{"formula": "AlZn2SbO6", "sg": "R3", "xc": "r2SCAN", "cell volume V (hexagonal axes) [Å³]": 302.2, "number of formula units Z": 3}
{"formula": "CaF2-type iron disilicide", "xc": "LDA", "unit cell volume (12 atoms) [Å³]": 150.4, "volume per atom [Å³]": 12.53}
{"formula": "Ag2BaTe2", "sg": "Pnma, no. 62", "xc": "r2SCAN", "unit-cell volume [Å³]": 607.4, "number of atoms in the cell": 20, "volume per atom [Å³]": 30.37}
{"formula": "ordered GeS0.5Se0.5", "sg": "Pmn21, no. 31", "xc": "LDA", "unit cell volume [Å³]": 162.9, "number of atoms in the cell": 8}
{"formula": "La4ZnSe3", "sg": "I4/mmm, no. 139", "xc": "r²SCAN+rVV10", "volume of the conventional unit cell (16 atoms) [Å³]": 457.8}
{"formula": "chalcopyrite zinc germanium arsenide", "xc": "vdW-DF-C09", "volume of the conventional unit cell (Z = 4) [Å³]": 371.6}
{"formula": "PdSnSb2", "sg": "R3m, no. 160", "xc": "LDA", "unit cell volume (hexagonal axes) [Å³]": 356.7, "number of formula units Z": 3, "volume per atom [Å³]": 29.72}
{"formula": "ordered CuGeS0.5Se1.5", "sg": "Cmmm, no. 65", "xc": "PBEsol", "volume of the conventional unit cell (16 atoms) [Å³]": 285.6, "volume per atom [Å³]": 17.85}